Calculated properties

Within r2SCAN+SOC, rhombohedral InPd5 (R32, #155) is found to have a cell volume V (hexagonal axes, 18 atoms) of 281.2 Å³.
tetragonal CaSnTe2 (P4/nmm, #129) was studied in HSE06+D3, where its conventional cell volume (8 atoms) equals 244.6 Å³ and its volume per atom equals 30.57 Å³.
Within r2SCAN+U, Y2CuCoO6 (P21/c) is found to have a cell volume V of 216.4 Å³ and a number of formula units Z of 2.
Within r2SCAN+SOC, rhombohedral ordered Ba0.5Sr0.5F (R-3m, #166) is found to have a unit cell volume (hexagonal axes, 12 atoms) of 340.7 Å³ and a volume per atom of 28.39 Å³.
tetragonal Ga3LaPd (I4mm, #107) was studied in PBEsol, where its conventional cell volume (Z = 2) equals 195.4 Å³.
Within WC, cubic Li2Lu (Fd-3m, #227) is found to have a conventional cell volume (24 atoms) of 518.7 Å³ and a volume per atom of 21.61 Å³.
Sr2CoVO6 (Fm-3m) was studied in PET-OMat-S (machine-learned potential), where its unit cell volume equals 454.1 Å³, its number of atoms in the cell equals 40 and its volume per atom equals 11.35 Å³.
Within HSE12s+SOC, cubic HfInIrPd (F-43m, #216) is found to have a volume of the conventional unit cell (Z = 4) of 275.5 Å³.
orthorhombic GaInPSb (Pmn2_1, #31) was studied in PBEsol, where its cell volume equals 212.1 Å³ and its number of formula units Z equals 2.
Within PBE, paraelectric hexagonal MnO3Y is found to have a volume of the conventional unit cell of 127.5 Å³, a number of atoms in the cell of 10 and a volume per atom of 12.75 Å³.
Within r2SCAN, orthorhombic LaMgSi (Pnma, #62) is found to have a volume of the unit cell (12 atoms) of 292.8 Å³ and a volume per atom of 24.40 Å³.
Ca4PBiCl2 (P2/m) was studied in HSE06, where its conventional cell volume (8 atoms) equals 230.4 Å³ and its volume per atom equals 28.80 Å³.
Within PBE, orthorhombic Mo2N4TaW (Pmm2, #25) is found to have a unit cell volume of 166.6 Å³, a number of atoms in the cell of 16 and a volume per atom of 10.41 Å³.
Within LAK, half-Heusler MgPdSb is found to have a unit cell volume of 260.9 Å³ and a number of atoms in the cell of 12.
Within PET-OMAD-S (machine-learned potential), NbV2C2 (R-3m) is found to have a volume of the conventional unit cell (hexagonal axes, 15 atoms) of 163.1 Å³.
Within r2SCAN+SOC, rhombohedral B3Mo (R-3m, #166) is found to have a cell volume V (hexagonal axes, Z = 6) of 219.4 Å³.
Within HISS, orthorhombic MoNbSi4V2 (Pmm2, #25) is found to have a cell volume (Z = 1) of 110.6 Å³.
Within r2SCAN, MgAl2HfO6 (P4/mmm) is found to have a unit cell volume (Z = 1) of 94.43 Å³ and a volume per atom of 9.443 Å³.
tetragonal ordered Ge0.5Si2.5N4 (I-4, #82) was studied in PBEsol, where its cell volume (28 atoms) equals 276.8 Å³ and its volume per atom equals 9.886 Å³.
Within PBEsol, orthorhombic AgAlCu (Imm2, #44) is found to have a unit cell volume (6 atoms) of 84.77 Å³.
rhombohedral FMgNZn (R-3m, #166) was studied in r2SCAN, where its unit cell volume (hexagonal axes, Z = 6) equals 260.2 Å³.
Within r2SCAN, Cu3NiTe8 (R-3) is found to have a unit cell volume (hexagonal axes) of 859.7 Å³ and a number of formula units Z of 3.
Within r2SCAN, cubic Pb3Y (Pm-3m, #221) is found to have a unit cell volume (4 atoms) of 114.9 Å³.
Within PBE, rhombohedral Au3Cs3Sb2 (R-3m, #166) is found to have a volume of the conventional unit cell (hexagonal axes, Z = 3) of 942.7 Å³.